Simulation summary

Within DFT-r2SCAN, BaGa2Al4 [Cmmm] is found to have a reflectance (450 nm) of 71 %, a reflectance (550 nm) of 70 %, a reflectance (633 nm) of 66 % and a reflectance (650 nm) of 66 %.

CrV3Se6 [P-1] (600 K) was studied in DFT-r2SCAN, where its frequency below which heat is carried in 100 nm grains (50%) equals 52 cm-1 and its frequency below which heat is carried in 100 nm grains (90%) equals 147 cm-1.

Within DFT-PBEsol, Y3Ru2Au [P4/mmm] is found to have a density of states within about 0.2 eV of the Fermi level of 0.498 states/eV per atom, a shear modulus (Hill average) of 44.25 GPa, a Young's modulus (Hill average) of 117.4 GPa, an elastic constant C11 of 199.3 GPa, an elastic constant C12 of 55.24 GPa and an elastic constant C13 of 87.68 GPa.

BaCrOsO6 [P312] was studied in r2SCAN shifted to the HSE06 gap, where its onset of direct absorption at 10 per μm equals 1.33 eV and its efficiency of an ideal solar cell 0.5 μm thick by direct absorption equals 23.0 %.

Within r2SCAN+rVV10, Al2Te2Se [Imm2] (300 K) is found to have a frequency below which heat is carried in 100 nm grains (50%) of 53 cm-1 and a frequency below which heat is carried in 100 nm grains (90%) of 100 cm-1.

Within r2SCAN+U, Ruddlesden-Popper Sr3Co2O7 is found to have a daylight through a 10 nm film of 50 %, a width of hyperbolic range of 0.21 eV and a mean interband ε2 from 800 to 2500 nm of 7.6.

A W dopant on a Hf site in polar orthorhombic hafnium oxide [Pca2_1] was studied in PBE0 (remark: some electrons of W_Hf(-6) may be the host's own; W_Hf(-6) may not be converged; the host may rearrange around W_Hf(-6)), where its metastable transition level above valence band (-5/-6) equals 6.18 eV.

Within DFT-r2SCAN, Ta2Rh3Pd3 [Pmmm] is found to have a states at Fermi level with spin-orbit coupling of 0.48 per eV per atom.

Within SevenNet-0 (machine-learned potential), ordered Sn0.125Ge0.125Si0.75 [Pmm2] is found to have a lowest optical phonon at the zone centre (negative if imaginary) of 78.89 cm⁻¹.

Within r2SCAN+rVV10, Zn3GeAs2Se2 [P-4m2] (temperature: 300) is found to have a lattice thermal conductivity in its best direction at 300 K by the Boltzmann equation in r2SCAN of 17.00 W/(m K), a mean lattice thermal conductivity with one isotope of each element at 300 K by the Boltzmann equation in r2SCAN of 15.94 W/(m K), a share of the heat-carrying phonons' scattering that is by four-phonon collisions at 300 K by the Boltzmann equation in r2SCAN of 12.1 %, a free path beyond which half of the heat is carried at 300 K by the Boltzmann equation in r2SCAN of 145.7 nm, a lattice thermal conductivity along a at 300 K by the Boltzmann equation in r2SCAN of 17.00 W/(m K) and a lattice thermal conductivity along b at 300 K by the Boltzmann equation in r2SCAN of 17.00 W/(m K).

Within DFT-r2SCAN, La5Pb3 [P6_3/mcm] is found to have a log moment slope with log volume of 0.48 and a hydrostatic bulk modulus of 45.5 GPa.

Within r2SCAN+rVV10 with HSE06 band edges, an As dopant on a Ge site in cristobalite-like germanium diselenide [I-42d] (growth conditions giving the lowest defect formation energy) is found to have a formation energy with Fermi level at valence band top (charge +1) of -0.07 eV, a formation energy with Fermi level at valence band top (charge 0) of 0.94 eV and a formation energy with Fermi level at valence band top (charge -1) of 2.06 eV.

Within r2SCAN with HSE06 band edges, the H interstitial in NaLi3SiO4 [I4_1/a] (growth conditions giving the lowest defect formation energy) is found to have a formation energy with Fermi level at valence band top (charge +1) of -1.69 eV, a formation energy with Fermi level at valence band top (charge 0) of 3.44 eV and a formation energy with Fermi level at valence band top (charge -1) of 7.02 eV.

Within DFT-r2SCAN, fergusonite lutetium niobate [C2/c] is found to have a bulk modulus of 162 GPa.

CZTS (Cu2ZnSnS4) [P-42c] (300 K) was studied in DFT-r2SCAN, where its frequency below which heat is carried (50%) equals 37 cm-1 and its frequency below which heat is carried (90%) equals 68 cm-1.

YNi4Cd [F-43m] was studied in DFT-r2SCAN, where its colour CIELAB (L*) equals 82, its colour CIELAB (a*) equals 1, its colour CIELAB (b*) equals 15 and its colour CIELAB (C*) equals 15.